Simulation summary

Q: What does r²SCAN+rVV10 give for amorphous Ge18Sn13Sb6Se63 (remark: a learned potential made the glass; this method failed its lab check; its conductivities tend to be low)?
A: The thermal conductivity (Allen-Feldman, 600 K) is 0.159 W m⁻¹ K⁻¹.

Task: estimate the r²SCAN with spin–orbit coupling result for Zn₂TeSe in No. 8.
Answer: relaxation-time-normalized electrical conductivity of the undoped crystal at 900 K 0.00041 ×10¹⁸ per Ω m s

Task: estimate the DFT (r2SCAN) result for Y₄RhSe₃ in No. 65.
Answer: bulk elastic modulus 72 GPa

Task: estimate the r²SCAN+rVV10 result for senarmontite (diantimony trioxide).
Answer: mean Bader charge on antimony atoms 1.97 e and mean Bader charge on oxygen atoms -1.31 e